Within rSCAN, Mg5NiIn [P4/mmm] is found to have a volume of the conventional unit cell of 141.7 Å³ and a number of formula units Z of 1.

Ta3Co4Zn [R-3m] was studied in r²SCAN, where its volume of the conventional unit cell (hexagonal axes, 24 atoms) equals 328.6 Å³ and its volume per atom equals 13.69 Å³.

Na2Al2PoTe3 [Fmm2] was studied in vdW-DF-C09, where its volume of the conventional unit cell (32 atoms) equals 924.1 Å³.

Within AM05, B2 NiAl [Pm-3m] is found to have a volume of the conventional unit cell (2 atoms) of 23.45 Å³.

Sc2TeO6 [P321] was studied in r²SCAN, where its volume of the conventional unit cell (Z = 3) equals 319.7 Å³.

Within r²SCAN+D3(BJ), Al3GaTeSeS2 [Cm] is found to have a volume of the conventional unit cell of 393.8 Å³, a number of atoms in the cell of 16 and a volume per atom of 24.61 Å³.

Within PBEsol, PtCuZn4 [C2/m] is found to have a volume of the conventional unit cell of 160.5 Å³, a number of atoms in the cell of 12 and a volume per atom of 13.37 Å³.

Within r²SCAN+rVV10, In31OsTe16S32 [Cm] is found to have a volume of the conventional unit cell of 4912 Å³, a number of formula units Z of 2 and a volume per atom of 30.70 Å³.

Within EAM (force field), PtPd5 [C2/m] is found to have a volume of the conventional unit cell of 175.3 Å³, a number of atoms in the cell of 12 and a volume per atom of 14.61 Å³.

Within rev-vdW-DF2, MnS2 [R-3m] is found to have a volume of the conventional unit cell (hexagonal axes, 9 atoms) of 171.1 Å³ and a volume per atom of 19.01 Å³.

Within rev-vdW-DF2, SeO2 [P2_1] is found to have a volume of the conventional unit cell of 91.21 Å³, a number of formula units Z of 2 and a volume per atom of 15.20 Å³.

HfZr7O12S4 [P2_1] was studied in r²SCAN, where its volume of the conventional unit cell equals 604.3 Å³ and its number of atoms in the cell equals 48.

NiCuAl4 [P-3m1] was studied in r²SCAN, where its volume of the conventional unit cell (6 atoms) equals 83.08 Å³ and its volume per atom equals 13.85 Å³.

Within r²SCAN, KSbO(OH)4 [P4/m] is found to have a volume of the conventional unit cell (11 atoms) of 123.8 Å³ and a volume per atom of 11.25 Å³.

Within PET-OMat-S (machine-learned potential), Mn2CoAl2B2 [Cmmm] is found to have a volume of the conventional unit cell (14 atoms) of 137.2 Å³ and a volume per atom of 9.798 Å³.

Within PET-OMAD-S (machine-learned potential), Sc5AlN6 [P-3m1] is found to have a volume of the conventional unit cell of 127.8 Å³ and a number of atoms in the cell of 12.

Within TM, La2OS2 [Ibam] is found to have a volume of the conventional unit cell (Z = 4) of 442.5 Å³ and a volume per atom of 22.12 Å³.

NaGaSn5 [C2] was studied in r²SCAN, where its volume of the conventional unit cell (Z = 2) equals 444.2 Å³.

Within HSE06, MgAgHg2Te4 [Ama2] is found to have a volume of the conventional unit cell (Z = 4) of 1085 Å³.

Within r²SCAN, HfTcSn [I4/mmm] is found to have a volume of the conventional unit cell (Z = 4) of 247.0 Å³.

NiTiO3 [R3c] was studied in PBEsol, where its volume of the conventional unit cell (hexagonal axes, Z = 6) equals 293.4 Å³.

RbMgMnCl6 [C2] was studied in r²SCAN+rVV10, where its volume of the conventional unit cell equals 501.6 Å³, its number of formula units Z equals 2 and its volume per atom equals 27.87 Å³.

Sn2SSe [P4/nmm] was studied in LDA, where its volume of the conventional unit cell (8 atoms) equals 194.5 Å³.

Within r²SCAN, Ca3HgZn2Al10Te20 [P1] is found to have a volume of the conventional unit cell (36 atoms) of 1155 Å³.